Computed values

A (10-1)-oriented surface of La2MgSiN4 (space group P2_1/m) was studied in HSE06, as a correction to r²SCAN+rVV10, where its HSE06 ionization potential of the most stable surface equals 3.18 eV and its depth of the HSE06 conduction band minimum below the vacuum level equals 1.16 eV.